Computed values

orthorhombic BaIn (Cmmm, #65) | DFT (r2SCAN) | permittivity at 633 nm (ε1) -4.1 | permittivity at 633 nm (ε2) 16
Au8In3 (C2/m) | DFT (r2SCAN) | permittivity at 633 nm (ε1) -19 | permittivity at 633 nm (ε2) 14
ScAu2In (Fm-3m) | DFT (r2SCAN) | permittivity at 633 nm (ε1) -9.9 | permittivity at 633 nm (ε2) 15
tetragonal Y₂RuPtC (P4/mmm, #123) | DFT (r2SCAN) | permittivity at 633 nm (ε1) -3.5 | permittivity at 633 nm (ε2) 9.3